DFT results

formula & symmetry & case & method & remark & result \\
\hline
stannite-type Cu$_{2}$MnSnSe$_{4}$ & - & -1% (001) biaxial strain & CHGNet 0.3.0 (machine-learned potential) & - & lowest optical phonon at the zone centre (negative if imaginary) 29.83 cm⁻¹ \\
La$_{4}$Bi$_{2}$O$_{9}$ & P1, no. 1 & - & r2SCAN meta-GGA & - & nearest neighbours (Bi–O) 2.09 Å; nearest neighbours (La–O) 2.28 Å \\
Cs$_{2}$NaTi$_{3}$F$_{12}$ & R$\bar{3}$m, no. 166 & - & r²SCAN+U & - & effective density of valence states at 300 K 5e+20 per cm³; distance to the next valence band of its spin 0.14 eV \\
Sr$_{2}$MgO$_{2}$ClBr & I4mm, no. 107 & - & MACE-MPA-0 (machine-learned potential) & - & lowest optical phonon at the zone centre (negative if imaginary) 70.81 cm⁻¹ \\
Si4SO7 & R3 & - & MACE-MPA-0 (machine-learned potential) & - & formation energy -1.92 eV per atom \\
Mn$_{3}$TiN$_{3}$ & P4/nmm, no. 129 & - & r2SCAN meta-GGA & - & largest atomic moment 3.37 μB; magnetisation 0.23 T; size of the spin polarisation at Fermi level 17 %; lead of parallel spins over the best other order -108 meV per magnetic atom \\
Cu$_{2}$SiTe$_{3}$ & Cc, no. 9 & - & HSE06 hybrid DFT & - & volume 26.3 Å³ per atom \\
KLiYF$_{5}$ & P2$_{1}$/c, no. 14 & Y antisite on the Li site (YLi) & r²SCAN with HSE06 band edges & - & zero phonon line (hole capture at charge +1) 7.22 eV; relaxation energy (hole capture at charge +1) 1.80 eV; mean phonon energy (hole capture at charge +1) 45 meV; lower bound on the Huang Rhys factor (hole capture at charge +1) 40.2; classical barrier to nonradiative capture (hole capture at charge +1) 4.09 eV; emission peak if radiative (hole capture at charge +1) 5.42 eV \\
Ba3MgTe2S3 & Imm2 & (110) surface & r²SCAN+rVV10 & - & surface energy 0.55 J/m² \\
CoPd7 & I4/mmm & - & GGA-PBEsol & - & plasma energy (carriers by spin, majority) 4.5 eV; electron phonon coupling lambda (carriers by spin, majority) 0.13; transport electron phonon coupling (carriers by spin, majority) 0.14; plasma energy (carriers by spin, minority) 3.4 eV; states at Fermi level (carriers by spin, minority) 1.15 per eV per atom; electron phonon coupling lambda (carriers by spin, minority) 0.43 \\
C$_{9}$H$_{12}$F$_{9}$OP & R3c, no. 161 & - & r²SCAN+rVV10 & - & electron mass (in the ab plane) 1.4 m_e; electron mass (along c) 0.96 m_e \\
Cu$_{5}$SnAs & P4/mmm, no. 123 & 119Sn Mössbauer parameters & r2SCAN meta-GGA & - & isomer shift against CaSnO3 or SnO2 (Sn) 1.59 mm/s; quadrupole splitting (Sn) 0.84 mm/s; field gradient Vzz (Sn) -10.1 ×10²¹ V/m²; field gradient's asymmetry (Sn) 0.00 \\
B19 TiAu & - & - & MS2 & - & magnetic moment 0.56 μB per atom \\
double perovskite Ba2CoWO6 & - & at a temperature of 300 K & r²SCAN+U & - & lattice thermal conductivity 5.9 W/(m K); isotopically pure lattice thermal conductivity 6.0 W/(m K); lattice thermal conductivity in 100 nm grains 4.3 W/(m K); lattice thermal diffusivity 2.4 mm²/s; isochoric heat capacity 2.51 MJ/(m³ K); heat capacity weighted anharmonic linewidth percent of frequency 1.7 \\
ZnPdF6 & R-3 & interstitial H & r²SCAN with HSE06 band edges & - & transition level above valence band (+1/0) 2.62 eV; transition level below conduction band (+1/0) 1.25 eV; transition level above valence band (0/-1) 3.13 eV; transition level below conduction band (0/-1) 0.74 eV \\
ordered Hf$_{0.5}$Zr$_{0.5}$STe & - & 2D sheet, uniaxial strain of +1% in the sheet plane, transverse to the shortest primitive vector & CHGNet 0.3.0 (machine-learned potential) & without LO-TO splitting & highest zone-center phonon 239 cm⁻¹ \\